{"compound": "NaCaRuCl6", "space_group": "P-31c, No. 163", "method": "r²SCAN+rVV10", "effective mass of holes in the a–b plane [m₀]": 11, "c-axis hole effective mass [m₀]": 28}
{"compound": "Rb3LuSi2O7", "space_group": "P6_3/mmc, No. 194", "method": "r²SCAN", "effective mass of holes in the a–b plane [m₀]": 2.1}
{"compound": "BaMnGaF7", "space_group": "C2/c, No. 15", "method": "r²SCAN+U", "mh* (∥ b) [m₀]": 26}
{"compound": "Li2CrO4 (dilithium chromate)", "space_group": "R-3, No. 148", "method": "r²SCAN", "effective mass of holes in the a–b plane [m₀]": 15, "c-axis hole effective mass [m₀]": 14}
{"compound": "C32H34N4O2", "space_group": "P-1, No. 2", "method": "r²SCAN+rVV10", "effective mass of holes at 2° to the a-axis [m₀]": 20}
{"compound": "LiBaMoN3", "space_group": "Cmcm, No. 63", "method": "r²SCAN", "c-axis hole effective mass [m₀]": 0.36, "effective mass of holes in the a direction [m₀]": 1.9, "mh* (∥ b) [m₀]": 2.8}
{"compound": "Mn3Si2Te6 (manganese silicon telluride)", "space_group": "P-31c, No. 163", "method": "r²SCAN+rVV10", "effective mass of holes in the a–b plane [m₀]": 0.37, "c-axis hole effective mass [m₀]": 0.86}
{"compound": "Ac2TcO5", "space_group": "I4/m", "method": "r²SCAN", "effective mass of holes in the a–b plane [m₀]": 11, "c-axis hole effective mass [m₀]": 2.1}
{"compound": "BaYPuO6", "space_group": "P-31c", "method": "r²SCAN", "effective mass of holes in the a–b plane [m₀]": 6.6, "c-axis hole effective mass [m₀]": 2.3}
{"compound": "CaCuScSeS2", "space_group": "Cmcm", "method": "r²SCAN", "effective mass of holes in the a direction [m₀]": 0.43, "c-axis hole effective mass [m₀]": 0.88, "mh* (∥ b) [m₀]": 9.3}
{"compound": "Co3OF5", "space_group": "Amm2, No. 38", "method": "r²SCAN+U", "effective mass of holes in the a direction [m₀]": 12, "mh* (∥ b) [m₀]": 15, "c-axis hole effective mass [m₀]": 16}
{"compound": "C24H18CuN2O8", "space_group": "P-1, No. 2", "method": "r²SCAN+rVV10", "effective mass of holes at 6° to the a-axis [m₀]": 8.7, "hole effective mass at 7° from the normal to the ac plane [m₀]": 18}
{"compound": "RbNaPb2As2", "space_group": "P3m1, No. 156", "method": "r²SCAN+rVV10", "effective mass of holes in the a–b plane [m₀]": 0.58, "c-axis hole effective mass [m₀]": 0.26}
{"compound": "RbMgH3 (rubidium magnesium hydride)", "space_group": "R-3m, No. 166", "method": "r²SCAN", "effective mass of holes in the a–b plane [m₀]": 1.3, "c-axis hole effective mass [m₀]": 0.86}
{"compound": "ErBi2O4Cl", "space_group": "P4/mmm, No. 123", "method": "r²SCAN", "effective mass of holes in the a–b plane [m₀]": 0.96, "c-axis hole effective mass [m₀]": 1.3}
{"compound": "NiP3O9", "space_group": "P-1, No. 2", "method": "r²SCAN+U", "valence-band hole effective mass at an angle of 2° to the reciprocal axis a* [m₀]": 14, "effective mass of holes at 6° to the ab-plane normal [m₀]": 35}
{"compound": "C9H13NO4", "space_group": "Cc, No. 9", "method": "r²SCAN+rVV10", "mh* (∥ b) [m₀]": 2.8, "valence-band hole effective mass at an angle of 3° to the reciprocal axis a* [m₀]": 42}
{"compound": "MnN2F2", "space_group": "C2/m, No. 12", "method": "r²SCAN+rVV10", "mh* (∥ b) [m₀]": 3.0, "effective mass of holes in the a direction [m₀]": 3.1}
{"compound": "VO (vanadium(II) oxide)", "space_group": "Pmmn, No. 59", "method": "r²SCAN+U", "mh* (∥ b) [m₀]": 2.7, "effective mass of holes in the a direction [m₀]": 3.1, "c-axis hole effective mass [m₀]": 37}
{"compound": "Li2ThCl8", "space_group": "C2/m, No. 12", "method": "r²SCAN+rVV10", "effective mass of holes at 21° to the ab-plane normal [m₀]": 1.4, "mh* (∥ b) [m₀]": 4.5, "hole effective mass along a direction 4° from [10−1] [m₀]": 12}
{"compound": "Na3Pr2SmSe6", "space_group": "C2/m, No. 12", "method": "r²SCAN+rVV10", "effective mass of holes along c* [m₀]": 0.66, "mh* (∥ b) [m₀]": 1.6, "effective mass of holes in the a direction [m₀]": 1.6}
{"compound": "Rb2GdYSe4", "space_group": "P-3m1, No. 164", "method": "r²SCAN+rVV10", "effective mass of holes in the a–b plane [m₀]": 0.64}
{"compound": "CdCl2-type nickelous chloride", "method": "r²SCAN+U+rVV10", "effective mass of holes in the a–b plane [m₀]": 1.7}
{"compound": "CaMg3(CO3)4", "space_group": "R32, No. 155", "method": "r²SCAN", "effective mass of holes in the a–b plane [m₀]": 43}